| formula | symmetry | system | method | remark | result |
|---|---|---|---|---|---|
| Y8Si3Te3S | #166 | - | r2SCAN+rVV10 | - | quadrupole coupling size (S) 0.286 MHz; highest NQR line (S) 0.143 MHz |
| AgNaIn2Te4 (silver sodium indium telluride) | #25 | - | PET-OMAD-S (machine-learned potential) | - | energy relative to the I-42m order -5.114 meV/atom |
| HfNb2C3 (hafnium niobium carbide) | #164 | (10-11)-oriented surface, terminated by half a layer of C over Nb, C and Hf | r2SCAN | - | work function 4.03 eV |
| Co(111) [Fm-3m]/BN(0001) [P63/mmc] Schottky contact | - | - | r2SCAN+rVV10 with HSE06 band edges | this method failed a lab check: a barrier's change between two metals on one substrate | electron barrier 2.37 eV; hole barrier 3.15 eV |
| Se substituting for Si at the Sc3Si5(11-20)/Si(001) interface | - | 1.12×10¹⁴ per cm² | r2SCAN | an idealized interface; this method failed its lab check | energy relative to the main interface site (in place of Si, in the interior of Si) 2.90 eV; energy relative to the main interface site (in place of Si, in the seventh atomic layer of Si) 2.90 eV; energy relative to the main interface site (in place of Si, in the third atomic layer of Si) 2.60 eV; energy relative to the main interface site (in place of Si, in the first atomic layer of Si) 1.61 eV; energy relative to the main interface site (in place of Si, in the first atomic layer of Sc3Si5) 0.52 eV; energy relative to the main interface site (in place of Si, in the interface) 0.23 eV |
| Be3PdTe4 | P-4m2 | temperature: 300 | r2SCAN+rVV10 | - | lattice thermal conductivity in its best direction at 300 K by the Boltzmann equation in r2SCAN 27.05 W/(m K); mean lattice thermal conductivity with one isotope of each element at 300 K by the Boltzmann equation in r2SCAN 23.50 W/(m K); share of the heat-carrying phonons' scattering that is by four-phonon collisions at 300 K by the Boltzmann equation in r2SCAN 6.8 %; free path beyond which half of the heat is carried at 300 K by the Boltzmann equation in r2SCAN 75.3 nm; lattice thermal conductivity along a at 300 K by the Boltzmann equation in r2SCAN 27.05 W/(m K); lattice thermal conductivity along b at 300 K by the Boltzmann equation in r2SCAN 27.05 W/(m K) |
| CaHgSn | P63mc | - | r2SCAN | - | resistivity times mean free path along worst axis 176 ×10⁻¹⁶ Ω m² |
| Sc4Ru3Al | R-3m | (0001) surface, ending in half a plane of Al over Sc | r2SCAN | - | surface energy 1.67 J/m2 |